Computed values

tetragonal BiCu₂Y₅ [I4/mcm, #140] was studied in r2SCAN, where its volume of the conventional unit cell (32 atoms) equals 827.8 Å³. TlInBi2O8 [C2/m] was studied in BEEF-vdW, where its volume of the conventional unit cell equals 406.6 Å³ and its number of formula units Z equals 2. cubic BST50 (BaSrTi₂O₆) [Fm3̄m, #225] was studied in r2SCAN, where its volume of the conventional unit cell (40 atoms) equals 497.2 Å³. Within r2SCAN, orthorhombic Ca₂CuZn₃ [Fmmm, #69] is found to have a volume of the conventional unit cell of 1014 Å³, a number of atoms in the cell of 48 and a volume per atom of 21.13 Å³. Within LDA, hexagonal Ge2Sb2Te5 [P-3m1] is found to have a volume of the conventional unit cell of 258.9 Å³, a number of atoms in the cell of 9 and a volume per atom of 28.77 Å³. Within r2SCAN, Pd2PtSn3 [P63/mmc] is found to have a volume of the conventional unit cell (Z = 2) of 242.3 Å³ and a volume per atom of 20.19 Å³. Within r2SCAN+SOC, cubic CuNiV₆ [Pm3̄, #200] is found to have a volume of the conventional unit cell (Z = 1) of 101.0 Å³ and a volume per atom of 12.62 Å³. Within PBEsol, orthorhombic NaO₅V₂ [Cmcm, #63] is found to have a volume of the conventional unit cell (Z = 4) of 450.5 Å³ and a volume per atom of 14.08 Å³. Within PET-OMat-S (machine-learned potential), monoclinic Mg₂SSe [Cm, #8] is found to have a volume of the conventional unit cell of 399.2 Å³ and a number of atoms in the cell of 16. tetragonal GeS₄Sn [I4̄, #82] was studied in PBEsol, where its volume of the conventional unit cell equals 305.2 Å³ and its number of formula units Z equals 2. Within r2SCAN, LiPd2Al4 [R-3m] is found to have a volume of the conventional unit cell (hexagonal axes, 21 atoms) of 323.2 Å³. tetragonal LiO₂Tl [I4₁/amd, #141] was studied in HSE06, where its volume of the conventional unit cell (16 atoms) equals 190.6 Å³ and its volume per atom equals 11.91 Å³. Within r2SCAN, rhombohedral AgBaGa₂ [R3̄m, #166] is found to have a volume of the conventional unit cell (hexagonal axes) of 313.8 Å³ and a number of formula units Z of 3. Cs2CdHfTe4 [Fddd] was studied in r2SCAN+rVV10, where its volume of the conventional unit cell equals 2727 Å³, its number of formula units Z equals 8 and its volume per atom equals 42.61 Å³. Within PBE+D3(BJ), trigonal Mo₂SSe₃ [P3m1, #156] is found to have a volume of the conventional unit cell of 114.2 Å³ and a number of formula units Z of 1. Eu2ReC3H [Immm] was studied in r2SCAN, where its volume of the conventional unit cell (14 atoms) equals 194.3 Å³. tetragonal water (H₂O) [P4₂nm, #102] was studied in rev-vdW-DF2, where its volume of the conventional unit cell (Z = 2) equals 36.74 Å³. orthorhombic rubidium hydrogen selenide (RbHSe) [Pmc2₁, #26] was studied in r2SCAN+rVV10, where its volume of the conventional unit cell equals 146.6 Å³ and its number of atoms in the cell equals 6. NiHf3S6 [P21/m] was studied in r2SCAN, where its volume of the conventional unit cell (Z = 2) equals 399.6 Å³. monoclinic Ge₂Pd₃PtSi₂ [Pm, #6] was studied in PBEsol, where its volume of the conventional unit cell (8 atoms) equals 122.3 Å³. CuGaI4 [I-4] was studied in r2SCAN, where its volume of the conventional unit cell (12 atoms) equals 454.1 Å³. hexagonal MoSn₂ [P6₂22, #180] was studied in PBE, where its volume of the conventional unit cell (Z = 3) equals 179.1 Å³. orthorhombic Cu₂Ir [Cmcm, #63] was studied in MACE-MPA-0 (machine-learned potential), where its volume of the conventional unit cell equals 154.9 Å³ and its number of atoms in the cell equals 12. monoclinic CuGaHg₂STe₃ [Cm, #8] was studied in r2SCAN, where its volume of the conventional unit cell equals 459.7 Å³ and its number of formula units Z equals 2.